{"compound": "Cu3Ga2", "space_group": "P-3m1", "method": "r2SCAN meta-GGA", "unit cell volume (5 atoms) [Å³]": 69.91}
{"compound": "Mg2InC", "space_group": "P4/mmm", "method": "r2SCAN meta-GGA", "unit cell volume [Å³]": 161.0, "number of atoms in the cell": 8}
{"compound": "FeN", "space_group": "Fm-3m, cubic", "method": "GGA-PBE", "remark": "not the ground state; doubtful", "unit cell volume (8 atoms) [Å³]": 66.01}
{"compound": "Ba5Hg", "space_group": "C2/m, monoclinic", "method": "GGA-PBEsol", "unit cell volume (12 atoms) [Å³]": 595.0}
{"compound": "Hf4C3N", "space_group": "Pm-3m, cubic", "method": "GGA-PBEsol", "unit cell volume (Z = 1) [Å³]": 96.73}
{"compound": "LaBi2FeO6", "space_group": "R3, rhombohedral", "method": "GGA-PBE", "unit cell volume (hexagonal axes) [Å³]": 470.1, "number of formula units Z": 3, "volume per atom [Å³]": 15.67}
{"compound": "Ag6Cu", "space_group": "R-3, rhombohedral", "method": "r²SCAN+rVV10", "unit cell volume (hexagonal axes) [Å³]": 340.1, "number of formula units Z": 3, "volume per atom [Å³]": 16.19}
{"compound": "Sn4SbPTe4", "space_group": "C2/m, monoclinic", "method": "r2SCAN meta-GGA", "unit cell volume (Z = 2) [Å³]": 601.2}
{"compound": "InAgO", "space_group": "F-43m", "method": "GGA-PBE", "unit cell volume [Å³]": 207.6, "number of atoms in the cell": 12, "volume per atom [Å³]": 17.30}
{"compound": "B3AlN2As2", "space_group": "P3m1", "method": "DFT-LDA", "unit cell volume [Å³]": 85.99, "number of atoms in the cell": 8, "volume per atom [Å³]": 10.75}
{"compound": "GaAlNAs", "space_group": "P3m1, trigonal", "method": "GGA-PBEsol", "unit cell volume (Z = 1) [Å³]": 64.23, "volume per atom [Å³]": 16.06}
{"compound": "Mo2PtNi", "space_group": "Cmmm, orthorhombic", "method": "DFT-LDA", "unit cell volume [Å³]": 109.6, "number of formula units Z": 2}
{"compound": "BaSrMg5Cd5", "space_group": "Pmmm, orthorhombic", "method": "PET-OMat-S (machine-learned potential)", "unit cell volume [Å³]": 325.3, "number of atoms in the cell": 12, "volume per atom [Å³]": 27.11}
{"compound": "Ti3MoSe6", "space_group": "R-3", "method": "SevenNet-l3i5 (machine-learned potential)", "unit cell volume (hexagonal axes) [Å³]": 613.1, "number of atoms in the cell": 30, "volume per atom [Å³]": 20.44}
{"compound": "Ti2Co3Si", "space_group": "P63/mmc", "method": "GGA-PBEsol", "unit cell volume [Å³]": 143.0, "number of formula units Z": 2, "volume per atom [Å³]": 11.92}
{"compound": "IrCo4Ni3", "space_group": "P3m1, trigonal", "method": "GGA-PBEsol", "unit cell volume [Å³]": 88.69, "number of atoms in the cell": 8, "volume per atom [Å³]": 11.09}
{"compound": "ordered Sr0.5Ca0.5Al2", "space_group": "F-43m, cubic", "method": "r2SCAN meta-GGA", "unit cell volume [Å³]": 536.6, "number of atoms in the cell": 24}
{"compound": "Cu4Ca2SiGeS8", "space_group": "Amm2, orthorhombic", "method": "SevenNet-l3i5 (machine-learned potential)", "unit cell volume (32 atoms) [Å³]": 648.4, "volume per atom [Å³]": 20.26}
{"compound": "Tc(CO)3(OH)·H2O", "space_group": "I-4, tetragonal", "method": "r²SCAN+rVV10", "unit cell volume (Z = 8) [Å³]": 1147}
{"compound": "BaSrPd2Si2Ge4", "space_group": "Amm2, orthorhombic", "method": "r2SCAN meta-GGA", "unit cell volume [Å³]": 409.8, "number of atoms in the cell": 20}
{"compound": "NiRhAl2", "space_group": "R3m, rhombohedral", "method": "GGA-PBEsol", "unit cell volume (hexagonal axes) [Å³]": 161.8, "number of atoms in the cell": 12}
{"compound": "GaScAl2B2N6", "space_group": "Cm, monoclinic", "method": "GGA-PBE", "unit cell volume (24 atoms) [Å³]": 253.1}
{"compound": "Cu2Fe(CN)4", "space_group": "C2/m, monoclinic", "method": "r2SCAN meta-GGA", "unit cell volume [Å³]": 326.3, "number of atoms in the cell": 22}
{"compound": "Li2Ga", "space_group": "P63/mmc", "method": "GGA-PBE", "remark": "doubtful", "unit cell volume (Z = 2) [Å³]": 96.79}